First-principles data

PBEsol+DMFT predicts that rhombohedral VSTe [R-3m] has a Sommerfeld coefficient γ of 24.423 mJ/(mol K²).

DFT (r2SCAN) predicts that SrMg5Ge2 [Immm] has a formation energy relative to the convex hull of 43 meV per atom, an atomisation energy per atom of 2.59 eV atom⁻¹, a total density of states (TDOS) at E_F of 0.28 per eV per atom, a bare linear specific-heat coefficient γ_b of 5.28 mJ/(mol K²) and a crystallographic density D_x of 3.15 g cm⁻³.

DFT (r2SCAN) gives orthorhombic Ga3Ir4Ti [Pmma] a formation energy relative to the convex hull of 55 meV per atom, an atomisation energy per atom of 5.83 eV atom⁻¹, a total density of states (TDOS) at E_F of 0.40 per eV per atom, a bare linear specific-heat coefficient γ_b of 7.60 mJ/(mol K²), a crystallographic density D_x of 15.08 g cm⁻³ and a formation enthalpy with spin-orbit coupling of -0.593 eV atom⁻¹.

DFT (r2SCAN) gives Rh4CuIn3 [P4/mmm] a formation energy relative to the convex hull of 11 meV per atom, an atomisation energy per atom of 4.50 eV atom⁻¹, a total density of states (TDOS) at E_F of 0.41 per eV per atom, a bare linear specific-heat coefficient γ_b of 7.68 mJ/(mol K²) and a crystallographic density D_x of 10.97 g cm⁻³.